{"formula": "Hg4S3Se", "sg": "P3m1", "xc": "r2SCAN", "cell volume [Å³]": 215.3, "number of formula units Z": 1}
{"formula": "orthorhombic silver", "sg": "Cmcm, no. 63", "xc": "PET-MAD-S 1.6 (machine-learned potential)", "cell volume (8 atoms) [Å³]": 139.7}
{"formula": "rhombohedral Ti5O(AsO4)6", "sg": "R-3, no. 148", "xc": "HSE06", "cell volume (hexagonal axes) [Å³]": 1738, "number of atoms in the cell": 108}
{"formula": "orthorhombic PZT 50/50", "sg": "Pmm2, no. 25", "xc": "PBEsol", "cell volume [Å³]": 135.9, "number of atoms in the cell": 10, "volume per atom [Å³]": 13.59}
{"formula": "rhombohedral W7Ni6", "sg": "R-3m, no. 166", "xc": "r2SCAN", "cell volume (hexagonal axes) [Å³]": 513.8, "number of formula units Z": 3}
{"formula": "cubic CsRbSnI6", "sg": "F-43m, no. 216", "xc": "BLYP", "cell volume [Å³]": 1937, "number of atoms in the cell": 36}
{"formula": "T2-phase Ta5GeB2", "xc": "r2SCAN", "cell volume [Å³]": 452.8, "number of atoms in the cell": 32}
{"formula": "β1-trinickel silicide", "xc": "optB86b-vdW", "cell volume [Å³]": 42.40, "number of atoms in the cell": 4}